Compound & Space group & Functional & Result \\
\hline
Hg1 Li4 S3 & Cc & HSEsol & unit cell volume 607.0 Å³; number of atoms in the cell 32 \\
Al1 As1 Bi1 P1 & Pmm2 & PBEsol & unit cell volume (8 atoms) 214.2 Å³ \\
Cl1 Hg3 S4 Sb1 & R3 & r²SCAN+rVV10 & unit cell volume (hexagonal axes) 707.1 Å³; number of formula units Z 3 \\
C2 Hf4 P1 Zn1 & P-6m2 & r²SCAN & unit cell volume (Z = 1) 126.0 Å³ \\
cubic antiperovskite Sr3GeO & - & PBEsol & unit cell volume (Z = 1) 124.9 Å³ \\
ordered SnS1.5Se0.5 & Cm & rev-vdW-DF2 & unit cell volume 286.4 Å³; number of atoms in the cell 12 \\
At2 V1 & P-3m1 & r²SCAN+rVV10 & unit cell volume 104.7 Å³; number of formula units Z 1 \\
NaCl-type NaI & - & r²SCAN & unit cell volume (8 atoms) 267.9 Å³ \\
MgZrCo4 & F-43m & EAM (force field) & unit cell volume (Z = 4) 337.9 Å³; volume per atom 14.08 Å³ \\
Fe2 Ni1 & I4/mmm & r²SCAN & unit cell volume (Z = 2) 69.42 Å³ \\
Ag2 Cl3 Cs1 & Immm & r²SCAN & unit cell volume 340.8 Å³; number of atoms in the cell 12 \\
N2 Sn1 Zn1 & Pmc21 & HSE06 & unit cell volume (Z = 2) 107.4 Å³ \\